[r2SCAN+rVV10] Lu3O3N (Cmcm): volume of the unit cell = 360.4 Å³, number of formula units Z = 4